First-principles data

Q: What does HSE06 give for Ga2SbP (I-42d)?
A: The conventional cell volume is 387.7 Å³ and the number of formula units Z is 4.

Q: What does LDA give for NbPt2Co (P4/mmm)?
A: The conventional cell volume (Z = 1) is 55.65 Å³ and the volume per atom is 13.91 Å³.